Hf3Te2 (I4/mmm), at 600 K by r2SCAN+rVV10 -> median group speed of heat-carrying modes in the direction of best heat conduction 1.7 km/s, median relaxation time τ of the heat carriers in the direction of maximum thermal conductivity 7.5 ps
Al3 Hf2 Ru1 (P63/mmc) by DFT-r2SCAN -> cohesive energy per atom with spin-orbit coupling (SOC) 5.48 eV/atom
Ni2 P2 Yb1 (I4/mmm) by DFT-r2SCAN -> 450 nm reflectance 39 %, 550 nm reflectance 42 %, 633 nm reflectance 48 %, 650 nm reflectance 48 %
AuAlTe2 (P-1) by r2SCAN+rVV10 shifted to the HSE06 gap -> long-wavelength index of refraction 3.06, ε_inf 9.35, index of refraction at 589 nm 3.72, birefringence Δn at long wavelengths 0.356, birefringence Δn at 589 nm 0.800, direct absorption edge (α = 1 μm⁻¹) 2.06 eV
H2As2ZrO6 (P-3m1) by OFR2 -> effective mass of electrons 0.71 m_e
Ca3 N8 Sc1 Ta3 (R-3m) by DFT-r2SCAN -> energy separation between the two highest valence bands 0.00 eV
Ag1 Mn2 Te4 Tl1 (I-42m) by DFT (LDA) -> calculated band gap Eg 0.5 eV
inverse spinel Mg2SnO4 (Imma), interstitial Mg, growth conditions giving the lowest defect formation energy by r2SCAN with HSE06 band edges (remark: further charges may be stable) -> formation energy ΔEf with the Fermi level at the center of the bandgap 1.18 eV